Calculated properties

Q: What does DFT-HSE06 give for CaZnSi (space group P6_3/mmc)?
A: The lowest zone-center optical phonon frequency (negative if imaginary) is 95.20 cm^-1.